{"formula": "La4O5Te", "sg": "P-3m1", "xc": "DFT-HSE06", "ε_∞": 5.03, "minimum optical phonon frequency at q = 0 [cm⁻¹]": 59, "highest phonon frequency at Γ with the non-analytical term correction [cm⁻¹]": 528}
{"formula": "K3Be2F7", "sg": "C2221", "xc": "DFT-r2SCAN", "ε_∞": 1.85}
{"formula": "NaZr2N3", "sg": "Immm", "xc": "DFT-PBEsol", "ε_∞": 10.20, "minimum optical phonon frequency at q = 0 [cm⁻¹]": 154, "highest phonon frequency at Γ with the non-analytical term correction [cm⁻¹]": 626, "mean infrared-active phonon frequency [cm⁻¹]": 186}
{"formula": "potassium tricyanomethide", "sg": "P-1", "xc": "DFT-r2SCAN", "ε_∞": 2.32, "minimum optical phonon frequency at q = 0 [cm⁻¹]": 40, "highest phonon frequency at Γ with the non-analytical term correction [cm⁻¹]": 2287}
{"formula": "Li3IBr2", "sg": "Cmc2_1", "xc": "DFT-r2SCAN", "ε_∞": 2.81, "minimum optical phonon frequency at q = 0 [cm⁻¹]": 40, "highest phonon frequency at Γ with the non-analytical term correction [cm⁻¹]": 362, "mean infrared-active phonon frequency [cm⁻¹]": 265}
{"formula": "CsCl2F7", "sg": "C2/m", "xc": "DFT-HSE06", "ε_∞": 1.99, "minimum optical phonon frequency at q = 0 [cm⁻¹]": -42, "highest phonon frequency at Γ with the non-analytical term correction [cm⁻¹]": 721}
{"formula": "HgRb6Se4", "sg": "P6_3mc", "xc": "DFT-r2SCAN", "ε_∞": 3.89}
{"formula": "UBaNa2OS4", "sg": "Imm2", "xc": "DFT-r2SCAN", "ε_∞": 5.14, "minimum optical vibrational frequency [cm⁻¹]": 30, "highest phonon frequency at Γ with the non-analytical term correction [cm⁻¹]": 566, "frequency ω for in-phase motion of sodium and its periodic copies [cm⁻¹]": 99}
{"formula": "K2Na(SCN)3", "sg": "R3c", "xc": "DFT-r2SCAN", "ε_∞": 2.49, "minimum optical phonon frequency at q = 0 [cm⁻¹]": 17, "highest phonon frequency at Γ with the non-analytical term correction [cm⁻¹]": 2144, "mean infrared-active phonon frequency [cm⁻¹]": 34}
{"formula": "NbKTeO6", "sg": "Pnma", "xc": "DFT-r2SCAN", "ε_∞": 3.93, "minimum optical vibrational frequency [cm⁻¹]": -95, "highest phonon frequency at Γ with the non-analytical term correction [cm⁻¹]": 917, "maximum principal refractive index n_max": 2.08, "max. principal BEC of Nb [e]": 10.17}
{"formula": "PbI2", "sg": "Pmma", "xc": "DFT-r2SCAN", "ε_∞": 5.72, "measured": "PbI2 (P-3m1): electronic permittivity 6.1 (in the basal plane, infrared reflectivity)"}
{"formula": "LiAuO2H2", "sg": "Pccm", "xc": "DFT-r2SCAN", "ε_∞": 4.12}
{"formula": "MgRa2F6", "sg": "Fm-3m", "xc": "DFT-r2SCAN", "ε_∞": 2.44, "minimum optical phonon frequency at q = 0 [cm⁻¹]": 56, "highest phonon frequency at Γ with the non-analytical term correction [cm⁻¹]": 539}
{"formula": "ScRbCl2F2", "sg": "P4/mmm", "xc": "DFT-r2SCAN", "ε_∞": 2.54, "minimum optical vibrational frequency [cm⁻¹]": 62, "highest phonon frequency at Γ with the non-analytical term correction [cm⁻¹]": 530, "maximum principal refractive index n_max": 1.68, "max. principal BEC of Sc [e]": 4.04}
{"formula": "dilithium metasilicate", "sg": "Cmc2_1", "xc": "DFT-r2SCAN", "ε_∞": 2.56, "minimum optical phonon frequency at q = 0 [cm⁻¹]": 210, "highest phonon frequency at Γ with the non-analytical term correction [cm⁻¹]": 1147}
{"formula": "lutetium oxide chloride", "sg": "P4/nmm", "xc": "DFT-r2SCAN", "ε_∞": 4.12}
{"formula": "GaCsO2", "sg": "Cmc2_1", "xc": "DFT-r2SCAN", "ε_∞": 2.81, "minimum optical phonon frequency at q = 0 [cm⁻¹]": -30, "highest phonon frequency at Γ with the non-analytical term correction [cm⁻¹]": 859}
{"formula": "InPb2AgS4", "sg": "C2/m", "xc": "DFT-r2SCAN", "ε_∞": 10.68, "minimum optical phonon frequency at q = 0 [cm⁻¹]": 22, "highest phonon frequency at Γ with the non-analytical term correction [cm⁻¹]": 271, "mean Born effective charge Z* of indium [e]": 4.30, "maximum principal refractive index n_max": 3.34}
{"formula": "TaNS", "sg": "R-3m", "xc": "DFT-r2SCAN", "ε_∞": 9.71, "minimum optical phonon frequency at q = 0 [cm⁻¹]": 94, "highest phonon frequency at Γ with the non-analytical term correction [cm⁻¹]": 639, "mean infrared-active phonon frequency [cm⁻¹]": 256}
{"formula": "NaAlSiS4", "sg": "I-4", "xc": "DFT-r2SCAN", "ε_∞": 4.15, "minimum optical phonon frequency at q = 0 [cm⁻¹]": 95, "highest phonon frequency at Γ with the non-analytical term correction [cm⁻¹]": 568}
{"formula": "beta-Zn2BaP2", "xc": "DFT-r2SCAN", "ε_∞": 10.63, "minimum optical phonon frequency at q = 0 [cm⁻¹]": 66, "highest phonon frequency at Γ with the non-analytical term correction [cm⁻¹]": 311}
{"formula": "niobium(V) oxynitride", "sg": "I4_1md", "xc": "DFT-r2SCAN", "ε_∞": 7.98, "minimum optical phonon frequency at q = 0 [cm⁻¹]": 88, "highest phonon frequency at Γ with the non-analytical term correction [cm⁻¹]": 855, "lowest polar phonon frequency [cm⁻¹]": 88, "zero-frequency birefringence": 3.05}
{"formula": "BaBiCuS3", "sg": "P21/m", "xc": "DFT-r2SCAN", "ε_∞": 7.51, "minimum optical vibrational frequency [cm⁻¹]": 42, "highest phonon frequency at Γ with the non-analytical term correction [cm⁻¹]": 286, "copper vibration frequency with the remaining atoms frozen [cm⁻¹]": 102}
{"formula": "K2SnO3", "sg": "Pnma", "xc": "DFT-r2SCAN", "ε_∞": 2.94, "minimum optical phonon frequency at q = 0 [cm⁻¹]": 57, "highest phonon frequency at Γ with the non-analytical term correction [cm⁻¹]": 712}